We ran r2SCAN on Sc2MgCu3 (P-3m1) and found that its ratio of absorption cross-section to particle volume for a small sphere suspended in water at wavelengths of 400 to 700 nm is 29 μm²/μm³ and its ratio of absorption cross-section to particle volume for a small sphere suspended in water at wavelengths of 700 to 1350 nm is 6.0 μm²/μm³.
We ran r2SCAN on Sc2BeC2 (I4/mmm, #139) and found that its magnetization M is 0.00 μB/atom.
We ran r2SCAN with HSE06 band edges on Te on Sb's site in SrAl2Sb2O7 (R32) and found that its charge-state transition level (-2/-3) referenced to the VBM is 4.19 eV and its charge-state transition level (-2/-3) under the CBM is 0.18 eV.
We ran r2SCAN on Ti7Ge (C2/m, #12) (no spin) and found that its volume is 16.7 Å³ per atom.
When HfCo5P2 (Immm, #71) is calculated with r2SCAN, the ρλ product along the least favorable axis is 45.1 ×10⁻¹⁶ Ω m².
When TiNbPtSi3 (Amm2) is calculated with PET-OMat-S (machine-learned potential), the volume is 15.8 Å³ per atom.
We ran r2SCAN+rVV10 on LiTlRuBr6 (P312, #149) and found that its magnitude of the spin contribution to the ruthenium magnetic moment in the presence of SOC is 1.27 μB.
When the ScPd6Ga2 (100) surface (C2/m, #12) (7.6 Å film) is calculated with HSE06, the computed bandgap energy is 0.00 eV.